[r2SCAN meta-GGA] Y₂OSe₂ (space group Pnma): heat of formation = -2.80 eV per atom
[r2SCAN+rVV10] KBCl₄ (space group P2₁/m): heat of formation = -1.58 eV per atom
[DFT-LDA] Sc₃NiAl₅ (space group P-62m) (remark: doubtful: it includes the strain energy of another functional's geometry): heat of formation = -0.59 eV per atom
[GGA-PBEsol] alpha-PbO2-type GeO₂ (space group Pbcn): heat of formation = -1.71 eV per atom; vs experimental value: GeO2 (phase not stated): formation enthalpy -580 kJ/mol (298 K)
[r2SCAN meta-GGA] Sc₂Rh₃Sn (space group P-3m1): heat of formation = -0.97 eV per atom
[r2SCAN+U] NaMn2Al5O12 (space group Pbam): heat of formation = -2.85 eV per atom
[r2SCAN meta-GGA] NaSrYH6 (space group P3): heat of formation = -0.60 eV per atom
[r2SCAN meta-GGA] Y₂Cu₃In₅ (space group Ibam): heat of formation = -0.33 eV per atom
[r2SCAN meta-GGA] BaGa₂SiSe₆ (space group P1): heat of formation = -1.05 eV per atom
[r2SCAN meta-GGA] MnRhGe (space group P6₃/mmc): heat of formation = -0.46 eV per atom
[r2SCAN+U] NbV₃O₈ (space group Immm): heat of formation = -2.63 eV per atom
[r2SCAN+U+rVV10] FeMoCl6 (space group P-31m): heat of formation = -1.14 eV per atom
[r2SCAN meta-GGA] Ag₅BiF₈ (space group I-4m2): heat of formation = -1.57 eV per atom
[r2SCAN meta-GGA] FeTe₂ (space group Pa-3): heat of formation = -0.04 eV per atom; vs experimental value: FeTe2 (Pnnm): formation enthalpy -17.2 kcal/mol (298 K)
[r2SCAN meta-GGA] Gd₀.₇₅Lu₀.₂₅TaO₄ (space group P2/c), statistically disordered mixed crystal: heat of formation = -3.51 eV per atom
[r2SCAN meta-GGA] Zr₄PtCu (space group I422): heat of formation = -0.49 eV per atom